First-principles data

tetragonal Ag3Cu7 (space group No. 123); r2SCAN meta-GGA; cell volume (10 atoms) 132.2 Å³
monoclinic ordered BeSn0.5Si0.5As2 (space group No. 7); r2SCAN meta-GGA; cell volume 658.9 Å³; number of atoms in the cell 32
tetragonal ordered Sr0.5Ca0.5CuO2 (space group No. 139); DFT (PBEsol); cell volume 197.2 Å³; number of atoms in the cell 16
tetragonal RhCaN (space group No. 131); r2SCAN+SOC; cell volume 96.13 Å³; number of atoms in the cell 6
Cs2CdZn2O4 (space group C2/m); DFT-LDA; cell volume (Z = 2) 299.9 Å³; volume per atom 16.66 Å³
ScIn (space group P4/mmm); r2SCAN+rVV10; cell volume (2 atoms) 43.98 Å³
orthorhombic CuRuP (space group No. 31); r2SCAN meta-GGA; cell volume 83.82 Å³; number of formula units Z 2
hexagonal WCrSe4 (space group No. 187); r2SCAN+rVV10; cell volume (6 atoms) 123.8 Å³